[DFT (PBEsol)] pyroxene SrCoGe2O6(001) surface, slab thickness = 10.5 Å: surface electron affinity = 3.79 eV
[HSE06 hybrid DFT] NaTlPdF6 (P42nm): calculated band gap = 3.27 eV
[DFT (PBEsol)] Co7Ag (Fm-3m), on the lattice of Co7Cu: density of states within about 0.2 eV of the Fermi level = 1.142 states/eV per atom, spin polarisation near the Fermi level = -72.87 %, largest spin moment on one atom = 1.625 μB
[HISS] CoCu2Al4 (C2/m), +1% biaxial strain in the (001) plane: density of states within about 0.2 eV of the Fermi level = 0.296 states/eV per atom, energy relative to the unstrained cell = 1.036 meV/atom, mean in-plane stress, positive in tension = 1.282 GPa
[r2SCAN+U] rhombohedral BiMg2FeO6 (R3): bulk modulus = 160 GPa
[r2SCAN meta-GGA] Ce (Cmcm): wavelength (dip in reflectance) = 480 nm, reflectance (dip in reflectance) = 65 %
[r2SCAN meta-GGA] orthorhombic Sm3RuO7 (Amm2): formation energy = -2.98 eV/atom
[DFT (PBEsol)] Cu6TaVTe8 (P-4m2), neutral Te-on-Cu antisite (site 1 of 3), 32-atom cell: mean outward shift of the defect site's first shell of neighbours = 0.438 Å, largest shift of a host atom = 0.464 Å
[r2SCAN with HSE06 band edges] VAu2 in contact with gallium phosphide (001) (remark: this method failed its lab check): electron barrier = 1.16 eV, hole barrier = 1.07 eV
[r2SCAN+U] monoclinic Ca6Co5O15 (C2): energy above hull = 35 meV/atom, density = 4.39 g/cm³
[HSE06 with spin–orbit coupling] monoclinic SrSnV2O8 (C2/c), n-type conduction: highest power factor over relaxation time (300 K) = 15 ×10¹⁰ W/(m K² s), highest power factor over relaxation time (600 K) = 25 ×10¹⁰ W/(m K² s), highest power factor over relaxation time (900 K) = 27 ×10¹⁰ W/(m K² s)
[r2SCAN meta-GGA] hexagonal ZrVS2Se2 (P-6m2), at the lattice parameters of MoVS2Se2: density of states within about 0.2 eV of the Fermi level = 0.404 states/eV per atom, spin polarisation near the Fermi level = -25.81 %, largest spin moment on one atom = 0.969 μB
[r2SCAN meta-GGA] triclinic Co4Ga (P-1): bulk modulus = 183 GPa
[HSE06 hybrid DFT] triclinic MgGaAlTe3Se (P1): electronic permittivity = 6.56, refractive index = 2.56, birefringence = 0.075, reflectance below the gap = 0.192, electronic polarisability = 32.8 Å³ per formula unit
[r2SCAN meta-GGA] CrNiSi2 (R3): density = 5.95 g/cm³, energy above competing phases = 92 meV/atom, cohesive energy = 4.66 eV/atom, states at Fermi level = 0.40 per eV per atom
[SevenNet-0 (machine-learned potential)] hexagonal Hf2CrB6 (P6/mmm): shear modulus (Hill average) = 94.48 GPa, Young's modulus (Hill average) = 243.0 GPa, elastic constant C11 = 343.7 GPa, elastic constant C12 = 134.9 GPa, elastic constant C13 = 110.3 GPa, elastic constant C33 = 308.4 GPa